First-principles data

crystal & symmetry & case & functional & remark & result \\
\hline
yttrium titanium indium carbide (YTi2InC) & #123 & - & r²SCAN & - & minimum optical phonon frequency ω_min at the Γ point (imaginary modes negative) 80.33 cm-1 \\
Fr6H5Br & C2/m & - & r2SCAN+rVV10 & - & dNN(Fr–H) 3.06 Å; dNN(Fr–Br) 3.55 Å \\
C8H8Cl2CoN2S2 & #15 & - & r2SCAN+rVV10 and HSE06 & - & ν of the strongest IR band 3345 cm-1; band strength A of the most intense IR absorption 1921 km/mol; IR intensity summed over all modes 9306 km/mol; highest polar LO phonon frequency 3489 cm-1 \\
C12H24Ca2CoN6O24 & #2 & - & r2SCAN+U+rVV10 & - & shear modulus μ 13.0 GPa; Young's modulus of elasticity 33.6 GPa; negative ratio of transverse to axial strain 0.29; theoretical density 1.98 g/cc; bulk modulus 24.9 GPa; universal anisotropic index 2.4 \\
Ti2CuAl9 & P-3m1 & - & PBEsol & - & theoretical bandgap 0.00 eV \\
YIn(AsO4)2 & I-4m2 & - & r²SCAN & signs depend on the cell's orientation & linear electrooptic coefficient r13 (ionic term) 0.24 pm/V; linear electrooptic coefficient r51 (ionic term) -0.35 pm/V \\
yttrium silver selenide (YAgSe2) & #113 & - & PBEsol & - & reciprocal of the direction-averaged inverse hole effective mass 0.494 m_e; Hill shear modulus 28.50 GPa; isotropic Young's modulus in the Voigt–Reuss–Hill (VRH) scheme 73.44 GPa; elastic tensor component C11 92.19 GPa; elastic tensor component C12 43.04 GPa \\
As2S3 & #12 & - & r2SCAN+rVV10 & - & electron DOS effective mass 1.3 m_e; effective DOS Nc (T = 300 K) 3.7e+19 cm⁻³; spacing of the two lowest CBs 0.05 eV; hole effective mass 0.70 m_e; density of states effective mass of holes 1.9 m_e; effective DOS Nv (T = 300 K) 6.8e+19 cm⁻³ \\
Sb2TeS5 & #63 & - & r2SCAN+rVV10 & has imaginary modes & most negative phonon frequency -203 cm-1; maximum phonon wavenumber 375 cm-1; highest LO phonon frequency at Γ 374 cm-1 \\
C8H10O8P2U & #14 & - & r2SCAN+rVV10 & - & EFG Vzz (U) 90.5 ×10²¹ V/m²; ηQ(U) 0.13; EFG Vzz (P) 3.64 ×10²¹ V/m²; ηQ(P) 0.87 \\
HfZr2S5Te & #1 & (001) biaxial strain, ε = -2% & CHGNet 0.3.0+D3(BJ) (machine-learned potential) & - & energy difference ΔE with respect to the unstrained lattice 4.334 meV per atom; average in-plane stress (σxx + σyy)/2 (tensile > 0) -1.518 GPa \\
Hf-Ni-Pd-In compound HfNiPdIn & #216 & - & r²SCAN & - & density of states at the Fermi energy 0.61 per eV per atom \\
scandium gallium germanide (Sc2GaGe2) & #127 & - & r²SCAN & elastically unstable & theoretical density 5.48 g/cc \\
strontium gallium fluoride (SrGaF6) & #225 & - & r²SCAN & - & Ga 4s orbital occupancy per atom 0.4; centre of gravity of the occupied Ga 4s states with respect to the Fermi energy -4.54 eV; Ga 4p orbital occupancy per atom 0.5; centre of gravity of the occupied Ga 4p states with respect to the Fermi energy -2.60 eV; F 2p orbital occupancy per atom 5.6; centre of gravity of the occupied F 2p states with respect to the Fermi energy -1.19 eV \\
chromium platinum nickel phosphide (CrPt4NiP) & #123 & - & AM05 & - & magnetic moment 0.44 Bohr magnetons per atom \\
dilute alloy of Ag in Ti & - & - & r²SCAN & - & rate of change of γSF with solute content -13.291 mJ/m² per at.%; stacking fault energy (SFE) of the pure host 349.498 mJ/m²; misfit volume ΔV -0.794 Å³ \\
Ti-Zn-In-Ga compound TiZnInGa & #47 & - & r²SCAN & - & density of states at the Fermi energy 0.29 per eV per atom \\
Y-Ni-Cu compound YNi2Cu & #166 & - & r²SCAN & - & worst-axis ρ0λ 19.8 ×10⁻¹⁶ Ω m² \\
defect chalcopyrite HgAl2Se4 & I-4 & electrons & HSE06 + SOC & - & maximum power factor divided by relaxation time at 600 K with a Seebeck coefficient magnitude of at least 100 μV/K 5.1 ×10¹⁰ W/(m K² s); maximum power factor divided by relaxation time at 900 K with a Seebeck coefficient magnitude of at least 100 μV/K 12 ×10¹⁰ W/(m K² s) \\
zirconium titanium nitride (Zr3TiN4) & #139 & - & PBEsol with the coupling to phonons & - & γ 13.04 mJ/(mol K²) \\
barium magnesium bismuth hydride (BaMgBiH) & #129 & (100) surface, 4.7 Å thick film & LDA & - & VBM depth below vacuum 3.36 eV \\
rubidium yttrium sulfide (RbYS2) & #166 & - & r2SCAN+rVV10 & - & stiffness coefficient c11 94.5 GPa; stiffness coefficient c12 25.9 GPa; stiffness coefficient c13 27.8 GPa; stiffness coefficient c33 86.3 GPa; stiffness coefficient c44 30.4 GPa; stiffness coefficient c14 11.3 GPa \\
Ga2Al2P3N & R3m & - & rev-vdW-DF2 & - & V/N 18.2 A^3/atom \\
hafnium zirconium oxide (HfZrO4) & #7 & H_i–W_Hf pair, compositionally ordered alloy & r²SCAN & some electrons of W_Hf–H_i(-3) may be the host's own & complex binding energy (positive if bound) for W_Hf^-2 + H_i^-1 → (W_Hf–H_i)^-3 0.47 eV \\
Y4SiCBi & Cmcm & - & r²SCAN & - & density of states at the Fermi energy 0.55 per eV per atom \\
ScB3N4 & Pm & - & sX-LDA & - & theoretical minimum direct band gap 1.889 eV \\
hexagonal Zr5Al3C(10-11)/fcc Au(110), coincidence cell 2 & - & - & r2SCAN+rVV10 & - & shortest interfacial contact distance 2.24 Å \\
amorphous Al64Si36 oxynitride with 47% N & - & - & r²SCAN & a learned potential made the glass & static relative permittivity 8.687 \\
kagome Fe3Sn2 & #166 & - & revPBE+D3 & - & enthalpy of formation -0.05 eV atom⁻¹ \\
BaAu2SnSeS3 & #1 & - & r2SCAN + SOC & The undoped crystal's own electrons and holes change the coefficient by 10 μV/K or more up to 10¹⁸ per cm³ at 900 K, and the second set's often at heavier doping and lower temperature too. Those values hang on the gap, and on giving electrons and holes the same relaxation time. r2SCAN usually makes a gap too narrow. HSE06 gives these bands a gap of 1.42 eV & intrinsic Seebeck coefficient at 600 K with DOS scattering -399 μV/K; intrinsic Seebeck coefficient at 900 K with DOS scattering -163 μV/K \\
Nb-Mo-Rh compound Nb2MoRh & #123 & - & r²SCAN & - & EFG Vzz (Nb) 1.18 ×10²¹ V/m²; ηQ(Nb) 0.00; magnitude of CQ(Nb) 9.15 MHz; max. NQR freq. (Nb) 1.53 MHz; EFG Vzz (Mo) 5.13 ×10²¹ V/m²; ηQ(Mo) 0.00 \\
potassium cadmium zinc germanide (K4CdZnGe2) & #12 & - & r²SCAN & - & magnitude of CQ(Ge) 14.6 MHz; max. NQR freq. (Ge) 2.39 MHz \\